| Crystal | Symmetry | Case | Theory | Cleaving energy [J/m²] |
|---|---|---|---|---|
| CrP<sub>2</sub>Se<sub>8</sub>V | C2, No. 5 | sheet, layer number N = 1 | rVV10 | 0.36 |
| ordered SnS<sub>1.5</sub>Se<sub>0.5</sub> | Cm, No. 8 | sheet, 2L | PBE+D3(BJ) | 0.34 |